{"formula": "LaTa4Ge2", "sg": "Cmmm, #65", "xc": "r2SCAN", "energy above hull [meV/atom]": 109, "cohesive energy [eV/atom]": 6.59, "states at Fermi level [per eV per atom]": 0.59, "unenhanced Sommerfeld coefficient [mJ/(mol K²)]": 9.80, "density [g/cm³]": 12.01, "formation energy with spin-orbit coupling [eV/atom]": -0.373}
{"formula": "Ho5Mg24", "sg": "I-43m, #217", "xc": "r2SCAN", "energy above hull [meV/atom]": 4, "states at Fermi level [per eV per atom]": 0.61, "unenhanced Sommerfeld coefficient [mJ/(mol K²)]": 41.5, "density [g/cm³]": 3.32}
{"formula": "ordered W0.5Mo0.5F3", "sg": "R-3, #148", "xc": "r2SCAN+U", "isochoric heat capacity (50 K) [J/(mol K)]": 18.8, "isochoric heat capacity (100 K) [J/(mol K)]": 43.2, "isochoric heat capacity (200 K) [J/(mol K)]": 70.8, "isochoric heat capacity (298 K) [J/(mol K)]": 83.6, "isochoric heat capacity (600 K) [J/(mol K)]": 94.8, "isochoric heat capacity (1000 K) [J/(mol K)]": 98.0}
{"formula": "TaAu8", "sg": "I4/mmm, #139", "xc": "r2SCAN", "energy above hull [meV/atom]": 78, "cohesive energy [eV/atom]": 3.88, "states at Fermi level [per eV per atom]": 0.39, "unenhanced Sommerfeld coefficient [mJ/(mol K²)]": 8.28, "density [g/cm³]": 18.23, "formation energy with spin-orbit coupling [eV/atom]": 0.036}
{"formula": "Pt2Ga", "sg": "Pnma", "xc": "r2SCAN", "energy above hull [meV/atom]": 0.0, "cohesive energy [eV/atom]": 5.31, "states at Fermi level [per eV per atom]": 0.37, "unenhanced Sommerfeld coefficient [mJ/(mol K²)]": 2.58, "density [g/cm³]": 17.09, "formation energy with spin-orbit coupling [eV/atom]": -0.535}
{"formula": "Hf2Ir3Sn2", "sg": "R3m, #160", "xc": "r2SCAN", "energy above hull [meV/atom]": 77, "cohesive energy [eV/atom]": 6.55, "states at Fermi level [per eV per atom]": 0.49, "unenhanced Sommerfeld coefficient [mJ/(mol K²)]": 8.05, "density [g/cm³]": 14.82, "formation energy with spin-orbit coupling [eV/atom]": -0.732}
{"formula": "Ba3Bi(BO3)3", "sg": "R-3, #148", "xc": "r2SCAN", "isochoric heat capacity (50 K) [J/(mol K)]": 83, "isochoric heat capacity (100 K) [J/(mol K)]": 166, "isochoric heat capacity (200 K) [J/(mol K)]": 240, "isochoric heat capacity (298 K) [J/(mol K)]": 283, "isochoric heat capacity (600 K) [J/(mol K)]": 350, "isochoric heat capacity (1000 K) [J/(mol K)]": 378}
{"formula": "Ti4AlC2Sb", "sg": "P-6m2, #187", "xc": "r2SCAN", "energy above hull [meV/atom]": 43, "cohesive energy [eV/atom]": 5.77, "states at Fermi level [per eV per atom]": 0.36, "unenhanced Sommerfeld coefficient [mJ/(mol K²)]": 6.72, "density [g/cm³]": 5.25, "formation energy with spin-orbit coupling [eV/atom]": -0.761}
{"formula": "BaIrGa", "sg": "P4/nmm, #129", "xc": "r2SCAN+rVV10", "energy above hull [meV/atom]": 1, "cohesive energy [eV/atom]": 4.82, "states at Fermi level [per eV per atom]": 0.09, "unenhanced Sommerfeld coefficient [mJ/(mol K²)]": 0.63, "density [g/cm³]": 8.46, "formation energy with spin-orbit coupling [eV/atom]": -0.515}
{"formula": "Mn7Pd9", "sg": "I4/mmm, #139", "xc": "r2SCAN", "volume at 300 K [Å³/atom]": 14.96, "density at 300 K [g/cm³]": 9.31, "static bulk modulus [GPa]": 145, "bulk modulus at 0 K [GPa]": 142, "bulk modulus at 300 K [GPa]": 137, "heat capacity at constant pressure at 300 K [J/(mol K)]": 392}
{"formula": "Sr3Al8", "sg": "Immm, #71", "xc": "r2SCAN", "energy above hull [meV/atom]": 19, "cohesive energy [eV/atom]": 3.36, "states at Fermi level [per eV per atom]": 0.41, "unenhanced Sommerfeld coefficient [mJ/(mol K²)]": 10.8, "density [g/cm³]": 2.90}
{"formula": "Ag2Au8Ge", "sg": "P4/mmm, #123", "xc": "r2SCAN", "energy above hull [meV/atom]": 47, "cohesive energy [eV/atom]": 3.36, "states at Fermi level [per eV per atom]": 0.29, "unenhanced Sommerfeld coefficient [mJ/(mol K²)]": 7.6, "density [g/cm³]": 15.65, "formation energy with spin-orbit coupling [eV/atom]": 0.005}
{"formula": "Mg3Co7B2", "sg": "R-3m, #166", "xc": "r2SCAN", "energy above hull [meV/atom]": 37, "cohesive energy [eV/atom]": 4.29, "states at Fermi level [per eV per atom]": 0.36, "unenhanced Sommerfeld coefficient [mJ/(mol K²)]": 10.1, "density [g/cm³]": 5.89}
{"formula": "Ga4Fe4C", "sg": "I4/mmm, #139", "xc": "PBEsol+DMFT", "electronic heat capacity coefficient γ [mJ/(mol K²)]": 44.154}
{"formula": "SrMnGa2O6", "sg": "C2/c, #15", "xc": "PET-OMat, harmonic, at constant volume, on a structure that the potential relaxed and DFT didn't", "harmonic heat capacity at 298 K by a learned potential [J/(mol K)]": 192}
{"formula": "La4Ru2Au", "sg": "Cc, #9", "xc": "r2SCAN", "energy above hull [meV/atom]": 35, "cohesive energy [eV/atom]": 4.97, "states at Fermi level [per eV per atom]": 0.61, "unenhanced Sommerfeld coefficient [mJ/(mol K²)]": 10.08, "density [g/cm³]": 8.32, "formation energy with spin-orbit coupling [eV/atom]": -0.436}